According to r2SCAN meta-GGA, ZnAuPd$_{14}$ [Amm2] has an electrons per atom (filled shells, Pd 4d) of 9.3, a band centre from the Fermi level (filled shells, Pd 4d) of -2.50 eV, an electrons per atom (filled shells, Au 5d) of 9.7, a band centre from the Fermi level (filled shells, Au 5d) of -4.29 eV, an electrons per atom (filled shells, Zn 3d) of 10 and a band centre from the Fermi level (filled shells, Zn 3d) of -7.02 eV.

According to r2SCAN meta-GGA, calcium zirconium oxide [R-3c] (lattice parameters set to SrZrO$_{3}$ values) has a calculated band gap of 4.2 eV.

According to PET-OMat-S (machine-learned potential), Cu$_{2}$Fe$_{2}$Co [P2/m] (remark: doubtful: the cell and its end members may not have kept one structure) has an energy of mixing from CoCu4 and CoFe4 in the R-3m structure of 45.69 meV/atom.

At the r2SCAN+rVV10 level, BaCaZnSb2 [Cmc21] (at 600 K) shows a median free path (heat carriers) of 8.8 nm, a median speed (heat carriers) of 1.8 km/s and a median lifetime (heat carriers) of 4.4 ps.

According to r2SCAN meta-GGA, Ba3SrSi2 [Pmc21] has a mean on site force constant (Ba) of 51 N/m, a mean on site force constant (Sr) of 37 N/m and a mean on site force constant (Si) of 53 N/m.

At the r2SCAN meta-GGA level, C15b Ni$_{4}$MgGd (remark: metallic, and in good metals electrons carry most of the heat) shows a bulk over shear modulus of 2.15, a longitudinal sound speed of 5.10 km/s, a transverse sound speed of 2.73 km/s, a mean sound speed of 3.05 km/s, a Debye temperature of 376 K and a minimum lattice thermal conductivity of 1.0 W/(m K).

At the r2SCAN meta-GGA level, Ca$_{4}$DyO$_{10}$B$_{3}$ [Cm] shows a largest shear thickness coupling k2 of 7.1 %, a largest clamped film e31f of 0.75 C/m² and a largest harvesting figure of 5.8 GPa.

According to r2SCAN meta-GGA, GaAuS$_{2}$ [Cc] (remark: signs depend on the cell's orientation) has a Pockels coefficient (r13) of 2.59 pm/V, a Pockels coefficient (r23) of -2.21 pm/V, a Pockels coefficient (r42) of -2.03 pm/V, a Pockels coefficient (r51) of 1.80 pm/V, a Pockels coefficient (r21) of -1.39 pm/V and a Pockels coefficient (r53) of -0.70 pm/V.

At the r2SCAN meta-GGA level, CrRh2Zn [P4/mmm] shows a permittivity at 633 nm (ε1) of -2.7 and a permittivity at 633 nm (ε2) of 34.

At the r2SCAN+rVV10 shifted to the HSE06 gap level, C6H9IS3 [P-1] shows an onset of direct absorption at 1 per μm of 3.78 eV, a calculated onset above band gap of 0.07 eV, an onset of direct absorption at 10 per μm of 4.05 eV, a direct absorption at 589 nm of 0.00 per μm and an efficiency of an ideal solar cell 0.5 μm thick by direct absorption of 0.3 %.

According to r2SCAN+rVV10, barium oxide (100) (Fm-3m) on gallium phosphide (110) (F-43m), coincidence cell 2 has a work of separation of 0.640 J/m², a shortest distance across of 1.85 Å and an interface dipole of -2.60 eV.

At the r2SCAN+rVV10 level, LaCa$_{2}$Sr$_{3}$Te$_{6}$ [C2/m] shows a states at the Fermi level of 0.23 per eV per atom.

According to r2SCAN meta-GGA, Mn$_{4}$Y$_{3}$CaSrNaK$_{2}$O$_{16}$ [P2$_{1}$/m] (remark: the magnetic order is undecided) has a net moment of 0.2 μB/atom.

According to r2SCAN meta-GGA, LuLi$_{3}$I$_{6}$ [C2] has a bulk modulus of 12 GPa.

According to r2SCAN+U, VKO$_{2}$ [C2/m] has a density of 4.10 g/cm³ and an energy above competing phases of 34 meV/atom.

At the r2SCAN meta-GGA level, SnPdRhLaSb [P4/nmm] shows an interband ε2 (0.5 eV) of 56, an interband ε2 (0.75 eV) of 31, an interband ε2 (1 eV) of 23, an interband ε2 (1.25 eV) of 17, an interband ε2 (1.5 eV) of 12 and an interband ε2 (2 eV) of 9.5.

According to DD-r2SCANH, WSm$_{2}$Ba$_{3}$O$_{9}$ [P-3m1] (remark: 4f levels left out) has a calculated band gap of 4.7 eV.

According to r2SCAN meta-GGA, L10 ZnPd [P4/mmm] (remark: without LO-TO splitting) has a top optical phonon of 205 cm-1.

According to r2SCAN meta-GGA, the (0 0 1) face of HgIr$_{8}$W [I4/mmm] has a work function of 4.2 eV.

According to HSE06 with spin–orbit coupling, holes in Hf3Pd4As4 [Pm] has a Seebeck coefficient at 900 K (doping 1e+18 per cm³) of 0 μV/K, a Seebeck coefficient at 900 K (doping 1e+19 per cm³) of 1 μV/K, a Seebeck coefficient at 900 K (doping 1e+20 per cm³) of 9 μV/K and a Seebeck coefficient at 900 K (doping 1e+21 per cm³) of 42 μV/K.

According to r2SCAN meta-GGA, a dilute Cu impurity in Al$_{3}$Hf$_{5}$N [P6$_{3}$/mcm] (remark: it replaces Al; with a chemical potential of -0.67 eV for the replaced atom) has a heat of solution from its element of 0.26 eV.

According to r2SCAN with spin–orbit coupling, holes in palladium(II) selenite [C2/m] (remark: The undoped crystal's own electrons and holes change the coefficient by 10 μV/K or more up to 10¹⁸ per cm³ at 600 K and up to 10¹⁹ at 900 K, and the second set's often at heavier doping and lower temperature too. Those values, of which some even have their sign reversed, hang on the gap, and on giving electrons and holes the same relaxation time. r2SCAN usually makes a gap too narrow. HSE06 gives these bands a gap of 2.18 eV) has a Seebeck coefficient at 300 K (doping 1e+18 per cm³) of 666 μV/K, a Seebeck coefficient at 300 K (doping 1e+19 per cm³) of 467 μV/K, a Seebeck coefficient at 300 K (doping 1e+20 per cm³) of 269 μV/K and a Seebeck coefficient at 300 K (doping 1e+21 per cm³) of 83 μV/K.

At the HSE06, corrected for spin-orbit coupling level, lillianite (Bi$_{2}$Pb$_{3}$S$_{6}$) (remark: it relaxed far from the starting structure) shows an energy of formation of -0.3 eV/atom.

At the r2SCAN meta-GGA level, Mn$_{2}$TaB$_{4}$ [Immm] shows a states at the Fermi level per eV per atom of its element (Ta 5d) of 0.32, a states at the Fermi level per eV per atom of its element (Mn 3d) of 0.53 and a states at the Fermi level per eV per atom of its element (B 2p) of 0.064.